Calculated properties

DFT (r2SCAN) gives ZrSc₃N₄ (space group R3̄m, rhombohedral) a net spin moment of 0.0 μB/atom. r2SCAN and r2SCAN+rVV10 gives MgSb₂F₁₂ (magnesium hexafluoroantimonate) (space group C2, monoclinic) a static εr of 4.